First-principles data

When MoSiP₃O₁₁ (No. 167) is calculated with r2SCAN+U, the electron DOS mass mde is 18 m₀, the NC (300 K) is 1.9e+21 cm⁻³, the energy difference from the first conduction band to the next with the same spin is 0.00 eV, the hole DOS mass mdh is 25 m₀, the 300 K effective density of valence-band states NV is 3.2e+21 cm⁻³ and the valence-band separation Ev1 − Ev2 within the VBM spin channel is 0.00 eV.